Calculated properties

Al1 Ir2 La2 in C2/c was studied in DFT (r2SCAN), where its L* value equals 75, its a* coordinate in CIELAB color space equals 3, its colour coordinate b* equals 0.00 and its C*_ab equals 3. Within DFT (r2SCAN), In3 Mg9 Sr1 in C2/m is found to have a L* value of 91, an a* coordinate in CIELAB color space of 0.00, a colour coordinate b* of 0.00 and a C*_ab of 1.